Simulation summary

1. BaCaNb2O6 [P4/mmm]: r²SCAN cell volume V 132.6 Å³, number of formula units Z 1, volume per atom 13.26 Å³
2. Si4GeC3 [P-43m]: rSCAN cell volume V 101.4 Å³, number of atoms in the cell 8
3. TiCrSbO6 [P42nm]: HSE06 cell volume V 190.6 Å³, number of formula units Z 2
4. L10 CoPt [P4/mmm]: PET-OMat-S (machine-learned potential) cell volume V 26.89 Å³, number of formula units Z 1, volume per atom 13.44 Å³